First-principles data

In0.5Al0.0625Ga0.4375As/InP grown on InP(001) | HSE06+SOC | conduction-band edge of InP above that of In0.5Al0.0625Ga0.4375As: 0.234 eV | valence-band edge of In0.5Al0.0625Ga0.4375As above that of InP: 0.408 eV | calculated band gap E_g of In0.5Al0.0625Ga0.4375As: 0.742 eV | calculated band gap E_g of InP: 1.384 eV
In0.25Al0.75As/In0.4375Al0.4375Ga0.125As0.3125P0.6875 on InP(110) | HSE06+SOC | conduction-band edge of In0.4375Al0.4375Ga0.125As0.3125P0.6875 above that of In0.25Al0.75As: -0.224 eV | valence-band edge of In0.25Al0.75As above that of In0.4375Al0.4375Ga0.125As0.3125P0.6875: 0.047 eV | calculated band gap E_g of In0.25Al0.75As: 1.713 eV | calculated band gap E_g of In0.4375Al0.4375Ga0.125As0.3125P0.6875: 1.536 eV